compound; symmetry; system; theory; remark; surface energy per unit area [J/m2]
KCuTe; P-6m2; (11-20) surface, 11.0 Å film; HSE06; -; 0.3
trigonal Bi4GeSe7; P-3m1; (10-12) surface plane; r2SCAN+rVV10; -; 0.5
orthorhombic ScInS3; Cmc2_1; (010) surface plane; r2SCAN+rVV10; -; 0.1
ZrTaAsS; P3m1; (01-13) surface; r2SCAN+rVV10; -; 2.2
cubic Cu4HfTe4; P-43m; (110) surface plane; r2SCAN+rVV10; -; 0.6
triclinic BaTi6O13 (barium hexatitanate); P-1; (11-2) surface plane; r2SCAN; -; 0.8
monoclinic TlTiTaO6; P2_1/c; (113) surface plane; r2SCAN+U; -; 1.1
B2Se3; Cc; (100) surface; r2SCAN; -; 0.3
orthorhombic CoMoTeO6; P2_12_12; (001) surface plane, top layer 2 O, then Mo; r2SCAN+U+rVV10; -; 0.3
orthorhombic La2Ir2Ni; Immm; (100) surface plane, thickness t = 6.4 Å; HSE06; doubtful: it includes the strain energy of another functional's geometry; 1.3
monoclinic YSc3O6; P2_1/m; (10-3) surface plane; r2SCAN; -; 1.4
monoclinic NbAs2 (niobium diarsenide); C2/m; (100) surface plane, thickness t = 12.2 Å; PBEsol; -; 1.7